Crystal & Space group & Theory & Remark & Result \\
\hline
trigonal SrTa$_2$O$_6$ & P$\bar{3}$1m & r²SCANh & - & magnetic moment 0.00 μB/formula unit \\
YSc3Hf5Ge8Se24 & Cm & r²SCAN+D4 & - & total spin moment per formula unit 0.00 μB \\
Hg3Ge18O6N20 & P-6 & r²SCAN & - & magnetic moment 0.00 μB/formula unit \\
triclinic V$_4$O$_2$HF$_7$ & P1 & GGA-PBEsol & another spin order may be lower & net magnetic moment 8.00 μB/formula unit \\
orthorhombic CrAs$_2$ & Pnn2 & GGA-PBEsol & - & net moment per formula unit 0.00 μB \\
tetragonal Ba$_6$Gd$_2$Te$_3$O$_{18}$ & I4/mmm & r²SCAN & the magnetic order is undecided & total spin moment 0.00 μB/formula unit \\
orthorhombic AgF$_2$ & Cmce & r²SCAN+rVV10 & - & total magnetic moment 0.00 μB/formula unit \\
tetragonal KCu$_4$Se$_3$ & P4/mmm & r²SCAN & - & net magnetic moment 0.00 μB per formula unit \\
cubic Zr$_3$Bi & Pm$\bar{3}$m & GGA-PBE & - & magnetic moment 0.00 μB per formula unit \\
Lu2NiSn6 & Cmmm & r²SCAN+rVV10 & - & net magnetic moment 0.00 μB/formula unit \\
orthorhombic CsMn$_4$AsS$_3$ & Amm2 & r²SCAN & - & net moment per formula unit 0.00 μB \\
rhombohedral KSmTe$_2$ & R$\bar{3}$m & PBEsol+SOC & other calculations of this phase find no net moment & total magnetic moment per formula unit 5.08 μB \\
monoclinic Mg$_3$(BO$_3$)I$_3$ & P2$_1$ & GGA-PBE & - & total spin moment 0.00 μB per formula unit \\
tetragonal BeSiAs$_2$ & P$\bar{4}$2c & r²SCAN & - & total spin moment 0.00 μB per formula unit \\
orthorhombic NbOsSb & Pnma & r²SCAN & - & magnetic moment per formula unit 0.00 μB \\
trigonal SrBiOsO$_6$ & P$\bar{3}$1c & r²SCAN & - & net magnetic moment 1.00 μB per formula unit \\
tetragonal YbBrF & P4/nmm & PBE0 & - & net magnetic moment 0.00 μB/formula unit \\
tetragonal KBaOsO$_4$ & I4mm & r²SCAN & - & total spin moment per formula unit 0.00 μB \\
hexagonal CsBC$_7$ & P$\bar{6}$m2 & r²SCAN & - & total magnetization 0.00 μB per formula unit \\
tetragonal ScSnO & P4/nmm & GGA-PBEsol & - & net magnetic moment 0.00 μB per formula unit \\
Ba2FeNbO6 & Fm-3m & HSE06 & other calculations of this phase find no net moment & magnetic moment per formula unit 5.0 μB \\
Ba8Pd3 & R-3 & r²SCAN & - & total magnetization 0.00 μB per formula unit \\
monoclinic Li$_2$FeS$_3$ & C2/m & HSE06 & another spin order may be lower & magnetic moment 2.00 μB per formula unit \\
MoBr3 & P63/mcm & r²SCAN+U+rVV10 & - & net magnetic moment 0.00 μB/formula unit \\
monoclinic La$_2$CuZrO$_6$ & P2$_1$/c & r²SCAN & - & magnetic moment 0.00 μB per formula unit \\
monoclinic NaAlMoO$_5$ & C2/c & GGA-PBE & - & total magnetization 0.00 μB per formula unit \\
orthorhombic CaIrIn & Pnma & r²SCAN & - & magnetic moment 0.00 μB/formula unit \\
tetragonal Cu$_{16}$Zn$_7$SnGe$_8$S$_{32}$ & P$\bar{4}$ & r²SCANh & - & total magnetic moment 0.00 μB per formula unit \\
D022 ZrAl$_3$ & - & r²SCAN & - & total magnetization 0.00 μB per formula unit \\
tetragonal GdScSi & I4/mmm & r²SCAN & - & net moment per formula unit 8.06 μB \\
Sc5BiSb4 & P63/mmc & r²SCAN+rVV10 & - & total magnetic moment 0.00 μB/formula unit \\
tetragonal ErMn$_2$Si$_2$ & I4/mmm & r²SCAN & 4f moments left out & total magnetic moment 0.00 μB per formula unit \\